Calculated properties

Compound  Space group  Case  Functional  Remark  Result
Ca2AuIn  P4/mmm, #123  -  TPSS  doubtful  average band velocity magnitude at E_F 5.294 10⁵ m/s
ZrCdIn2  P4/mmm, #123  -  LAK  doubtful  average band velocity magnitude at E_F 8.335 10⁵ m/s
HfTi2Ga  P4/mmm, #123  -  TM  doubtful  average band velocity magnitude at E_F 2.160 10⁵ m/s
Zr2RuZn  P4/mmm  -  optB86b-vdW  doubtful  average band velocity magnitude at E_F 3.379 10⁵ m/s
LaCu  R-3m, #166  with the lattice vectors of SrCu  r²SCAN  doubtful  average band velocity magnitude at E_F 2.699 10⁵ m/s; isotropically averaged Drude plasma energy 2.569 eV; basal-plane Drude plasma energy ħω_p 2.848 eV
Ir2ZnAl  P4/mmm, #123  -  GGA-PBEsol  doubtful  average band velocity magnitude at E_F 9.691 10⁵ m/s
TiNi2Pt  P4/mmm, #123  (001) plane strained biaxially by -3%  GGA-PBEsol  -  average band velocity magnitude at E_F 3.198 10⁵ m/s; E(ε) − E(0) 29.25 meV/atom; mean biaxial stress (tension positive) -12.96 GPa
IrPt3  Pm-3m, #221  -  r²SCAN  doubtful  average band velocity magnitude at E_F 3.707 10⁵ m/s